r²SCAN gives Hf2Au3 [P4/nmm, #129] an absorption cross section per particle volume (C_abs/V) for a small sphere immersed in water, 400 to 700 nm of 11 μm²/μm³ and an absorption cross section per particle volume (C_abs/V) for a small sphere immersed in water, 700 to 1350 nm of 5.2 μm²/μm³.

r²SCAN predicts that Nb7B4C4 [Immm, #71] has an absorption cross section per particle volume (C_abs/V) for a small sphere immersed in water, 400 to 700 nm of 10 μm²/μm³ and an absorption cross section per particle volume (C_abs/V) for a small sphere immersed in water, 700 to 1350 nm of 4.4 μm²/μm³.

r²SCAN predicts that MgTiPd4Zn2 [P4/mmm, #123] has an absorption cross section per particle volume (C_abs/V) for a small sphere immersed in water, 400 to 700 nm of 16 μm²/μm³ and an absorption cross section per particle volume (C_abs/V) for a small sphere immersed in water, 700 to 1350 nm of 6.5 μm²/μm³.

r²SCAN predicts that LaYRhPd [Amm2, #38] has an absorption cross section per particle volume (C_abs/V) for a small sphere immersed in water, 400 to 700 nm of 17 μm²/μm³ and an absorption cross section per particle volume (C_abs/V) for a small sphere immersed in water, 700 to 1350 nm of 5.4 μm²/μm³.